First-principles data

At the r²SCAN+D4 level, Te<sub>2</sub>W (R3m) shows a total spin moment of 0.00 μB/formula unit.

According to r2SCAN, Ca<sub>2</sub>Si<sub>6</sub>Sr (C2/m) has a magnetic moment of 0.00 μB per formula unit.